Computed values

At the PBEsol level, defect chalcopyrite ZnGa2S4 shows a conventional cell volume (Z = 2) of 285.1 Å³.
According to MACE-MPA-0 (machine-learned potential), PbNbAsO6 (No. 149) has a conventional cell volume (9 atoms) of 129.1 Å³.
According to r2SCAN+rVV10, C16H18O8Zn (C2) has a conventional cell volume of 757.7 Å³ and a number of formula units Z of 2.
At the PBE level, NaAgBrI (No. 160) shows a conventional cell volume (hexagonal axes) of 353.0 Å³ and a number of formula units Z of 3.
At the r2SCAN level, TcMn4OsZn2C (No. 47) shows a conventional cell volume (Z = 1) of 116.2 Å³ and a volume per atom of 12.91 Å³.
At the PET-MAD-S 1.6 (machine-learned potential) level, the niobium aluminum antimonide Nb6AlSb (No. 200) shows a conventional cell volume of 144.9 Å³ and a number of formula units Z of 1.
According to PBEsol, Ba4BiSbO8 (No. 65) has a conventional cell volume (28 atoms) of 487.4 Å³.
At the revPBE level, intermetallic TiW2 (No. 65) shows a conventional cell volume (Z = 4) of 195.5 Å³.
According to PBEsol, Au6GaAlF12 (R-3m) has a conventional cell volume (hexagonal axes) of 835.1 Å³ and a number of formula units Z of 3.
At the SevenNet-0 (machine-learned potential) level, Ga2PSb (P3m1) shows a conventional cell volume of 99.49 Å³ and a number of formula units Z of 1.
At the PBE+D3(BJ) level, Ga4Se3S (P3m1) shows a conventional cell volume of 190.0 Å³ and a number of atoms in the cell of 8.
At the PET-MAD-S 1.6+D3(BJ) (machine-learned potential) level, Zn3Si2GeN6 (No. 157) shows a conventional cell volume (12 atoms) of 127.9 Å³.
According to PBEsol, RbK7H2Cl2Br4 (Cm) has a conventional cell volume (32 atoms) of 1008 Å³.
According to SOGGA, the calcium hafnium zirconium nitride Ca3HfZr2N6 (No. 12) has a conventional cell volume of 308.5 Å³, a number of formula units Z of 2 and a volume per atom of 12.85 Å³.
According to optB88-vdW, SrBa2PbTeSe3 (No. 6) has a conventional cell volume (8 atoms) of 285.5 Å³ and a volume per atom of 35.69 Å³.
According to PBEsol, the yttrium calcium cadmium selenide Y4CaCdSe8 (No. 216) has a conventional cell volume of 1615 Å³, a number of formula units Z of 4 and a volume per atom of 28.85 Å³.
At the PET-OMat-S (machine-learned potential) level, Sr2YS3 (P-3m1) shows a conventional cell volume (6 atoms) of 150.4 Å³ and a volume per atom of 25.07 Å³.
At the r2SCAN level, intermetallic Ag4Zn (No. 87) shows a conventional cell volume (Z = 2) of 166.5 Å³ and a volume per atom of 16.65 Å³.
At the PET-MAD-S 1.6 (machine-learned potential) level, the rubidium sodium indium silicide RbNaIn2Si2 (No. 99) shows a conventional cell volume (6 atoms) of 171.3 Å³.
At the r2SCAN+rVV10 level, K2GeAs2 (No. 72) shows a conventional cell volume of 603.6 Å³, a number of formula units Z of 4 and a volume per atom of 30.18 Å³.
According to PET-OMat-S (machine-learned potential), Sn2Pb3S2Se3 (No. 160) has a conventional cell volume (hexagonal axes) of 838.6 Å³, a number of atoms in the cell of 30 and a volume per atom of 27.95 Å³.
According to r2SCAN+U+rVV10, Co2Sb2O5 (No. 58) has a conventional cell volume of 518.8 Å³ and a number of formula units Z of 4.
According to r2SCAN, NaCl-type HfC has a conventional cell volume of 99.92 Å³ and a number of atoms in the cell of 8.
According to PBEsol, the zirconium nickel germanide ZrNiGe2 (No. 26) has a conventional cell volume (Z = 2) of 128.4 Å³.
At the PBEsol level, intermetallic Au2PbGa2 (No. 194) shows a conventional cell volume (Z = 2) of 211.9 Å³.
According to MACE-MPA-0 (machine-learned potential), the potassium bismuth zirconium oxide KBiZr2O6 (No. 25) has a conventional cell volume of 151.0 Å³ and a number of atoms in the cell of 10.
At the r2SCAN level, the europium platinum antimonide EuPt2Sb (No. 194) shows a conventional cell volume (8 atoms) of 172.7 Å³.
According to r2SCAN, the lutetium yttrium cobalt carbide LuYCo2C2 (No. 132) has a conventional cell volume (Z = 2) of 177.1 Å³ and a volume per atom of 14.76 Å³.
At the r2SCAN+rVV10 level, BaLu2Hf4S12 (P-1) shows a conventional cell volume of 477.5 Å³ and a number of atoms in the cell of 19.
At the SCAN level, Co4ZrTaSi4 (Cmmm) shows a conventional cell volume (20 atoms) of 253.8 Å³.
According to r2SCAN, BaAg3Si (P4/nmm) has a conventional cell volume (10 atoms) of 231.6 Å³.
At the rev-vdW-DF2 level, the titanium zirconium carbide Ti2ZrC (No. 12) shows a conventional cell volume (Z = 2) of 123.3 Å³ and a volume per atom of 15.42 Å³.